Computed values

rhombohedral Ta$_{4}$WC$_{5}$ (R$\bar{3}$m, No. 166) by DFT (r2SCAN) -> unit cell volume (hexagonal axes) 329.9 Å³, number of atoms in the cell 30, volume per atom 11.00 Å³
trigonal LaAgZnAs$_{2}$ (P3m1, No. 156) by DFT (PBEsol) -> unit cell volume 109.9 Å³, number of atoms in the cell 5, volume per atom 21.97 Å³
trigonal Zn$_{2}$Al$_{3}$ (P$\bar{3}$m1, No. 164) by DFT (r2SCAN) -> unit cell volume 77.26 Å³, number of atoms in the cell 5, volume per atom 15.45 Å³
cubic RuCuAl$_{2}$ (Fm$\bar{3}$m, No. 225) by optB88-vdW -> unit cell volume 218.1 Å³, number of formula units Z 4